{"compound": "tetragonal La4ScAg5", "space_group": "P4/mmm", "method": "DFT-r2SCAN", "remark": "metallic, and in good metals electrons carry most of the heat", "Debye temp. [K]": 172, "minimum lattice thermal conductivity [W m⁻¹ K⁻¹]": 0.40}
{"compound": "monoclinic BaAsH", "space_group": "P21/m", "method": "PET-OMat-S (machine-learned potential)", "lowest Γ-point phonon frequency excluding acoustic modes (imaginary reported as negative) [cm^-1]": 44.13}
{"compound": "tetragonal Zr3InN", "space_group": "P4/mbm", "method": "DFT-r2SCAN", "real part ε1 of the complex permittivity for 633 nm light": 6.2, "imaginary dielectric function ε2(633 nm)": 21}
{"compound": "LaFeO4", "space_group": "I41/amd", "method": "r²SCAN+U", "cell volume per atom [A^3/atom]": 15.0}
{"compound": "RbPaF6", "space_group": "Cmme", "method": "r²SCAN+rVV10", "hole mass along the b-axis [mₑ]": 4.0, "hole effective mass along a [mₑ]": 7.7, "m*h,∥c [mₑ]": 25}
{"compound": "NaHgAs", "space_group": "Cmcm", "method": "r²SCAN+rVV10", "net spin moment [μB/atom]": 0.00}
{"compound": "monoclinic PtIn2Bi2Se2", "space_group": "C2/m", "method": "r²SCAN+rVV10", "remark": "metallic, and in good metals electrons carry most of the heat", "Pugh's ratio B/G": 2.58, "longitudinal wave velocity [km s⁻¹]": 3.08, "transverse elastic wave velocity vt [km s⁻¹]": 1.56, "Debye sound velocity vD [km s⁻¹]": 1.75, "Debye temp. [K]": 174, "minimum lattice thermal conductivity [W m⁻¹ K⁻¹]": 0.39}
{"compound": "VCoGe", "space_group": "Pnma", "system": "(010) surface, 5.5 Å film", "method": "r²SCAN+rVV10", "remark": "doubtful: it includes the strain energy of another functional's geometry", "specific surface energy [J m⁻²]": 2.42}
{"compound": "Sc4Co2RuGa", "space_group": "R-3m", "method": "r²SCAN + spin-orbit coupling", "MCA constant [MJ/m³]": 0.13, "magnetocrystalline anisotropy energy [meV per magnetic atom]": 0.056}
{"compound": "pre-perovskite PbTiO3", "space_group": "I4/m", "system": "electrons", "method": "r²SCAN + spin-orbit coupling", "maximum power factor divided by relaxation time at room temperature [×10¹⁰ W/(m K² s)]": 4.8, "maximum power factor divided by relaxation time at 600 K [×10¹⁰ W/(m K² s)]": 10, "maximum power factor divided by relaxation time at 900 K [×10¹⁰ W/(m K² s)]": 13}
{"compound": "orthorhombic In3Sn", "space_group": "Pmmn", "method": "DFT-PBEsol", "remark": "doubtful", "density of states within about 0.2 eV of the Fermi energy [states/eV per atom]": 0.455}
{"compound": "berndtite (SnS2)", "space_group": "P-3m1", "method": "rVV10", "theoretical largest gap near EF [eV]": 0.991, "theoretical energy gap between occupied and unoccupied states [eV]": 0.991, "experimental value": "band gap 2.1 eV (berndtite)"}
{"compound": "Ti3VC2Sn2", "space_group": "P3m1", "method": "HSE12", "density of states within about 0.2 eV of the Fermi energy [states/eV per atom]": 0.363}
{"compound": "monoclinic Cs2NaTlI4", "space_group": "P2/m", "method": "r²SCAN+rVV10 shifted to the HSE06 gap", "n (λ = 589 nm, E nearly ⊥ ab)": 1.94, "refractive index nb at 589 nm": 1.95, "index of refraction at 9° to the a-axis for a wavelength of 589 nm": 1.97}
{"compound": "TiAlGa (Ga fraction 0.75)", "space_group": "P4/mmm", "system": "random-alloy phase", "method": "DFT-r2SCAN", "mean nearest-neighbour Ti–Al distance [angstrom]": 2.82, "mean nearest-neighbour Ti–Ga distance [angstrom]": 2.80, "⟨dNN(Al–Al)⟩ [angstrom]": 2.77, "mean nearest-neighbour Al–Ga distance [angstrom]": 2.78, "⟨dNN(Ga–Ga)⟩ [angstrom]": 2.81}
{"compound": "trigonal CsYSeS", "space_group": "P-3m1", "method": "r²SCAN+rVV10", "formation energy [eV atom⁻¹]": -2.11}
{"compound": "pyroxmangite (MnSiO3)", "method": "r²SCAN+U", "Weiss constant θ [K]": -33, "experimental value": "MnSiO3 (triclinic, P-1): Curie-Weiss temperature -45 K"}
{"compound": "trigonal CaMg2Sb2", "space_group": "P-3m1", "method": "DFT-r2SCAN", "formation energy [eV atom⁻¹]": -0.89}
{"compound": "triclinic C3H5NTe2", "space_group": "P-1", "system": "at 1 GPa", "method": "HSE06+D3", "cell volume per atom [A^3/atom]": 14.0}
{"compound": "Ca3SiO", "space_group": "Imma", "system": "holes", "method": "HSE06 + spin-orbit coupling", "900 K Seebeck coefficient when doped to 1e+18 carriers per cubic centimeter [uV/K]": 251, "900 K Seebeck coefficient when doped to 1e+19 carriers per cubic centimeter [uV/K]": 364, "900 K Seebeck coefficient when doped to 1e+20 carriers per cubic centimeter [uV/K]": 191, "900 K Seebeck coefficient when doped to 1e+21 carriers per cubic centimeter [uV/K]": 71}
{"compound": "PtIrSe4", "space_group": "P2/m", "method": "r²SCAN+rVV10", "C44 [GPa]": 56.1, "C55 [GPa]": 25.2, "C66 [GPa]": 27.6, "C15 [GPa]": 0.9, "C25 [GPa]": -9.1, "C35 [GPa]": 10.7}
{"compound": "cubic ScAl3(111) on an orthorhombic Mo2C(010) substrate", "method": "r²SCAN+rVV10", "interface separation energy [J m⁻²]": 3.91, "shortest nearest-neighbour distance across the interface [angstrom]": 2.00, "contact potential [eV]": -0.08}
{"compound": "tetragonal CsFeO2", "space_group": "P42/mnm", "method": "r²SCAN+U", "magnetization allowing for noncollinear spins [T]": 0.00, "ΔE = E(FM) − E(lowest order, noncollinear included) [meV per magnetic atom]": 323}
{"compound": "rhombohedral Bi2GeS4", "space_group": "R-3m", "method": "r²SCAN + spin-orbit coupling", "remark": "The undoped crystal's own electrons and holes change the coefficient by 10 μV/K or more up to 10¹⁸ per cm³ at 600 K and up to 10¹⁹ at 900 K, and the second set's often at heavier doping and lower temperature too. Those values hang on the gap, and on giving electrons and holes the same relaxation time. r2SCAN usually makes a gap too narrow. HSE06 gives these bands a gap of 0.73 eV", "S_undoped(300 K) with DOS scattering [uV/K]": -738, "S_undoped(600 K) with DOS scattering [uV/K]": -382, "S_undoped(900 K) with DOS scattering [uV/K]": -259}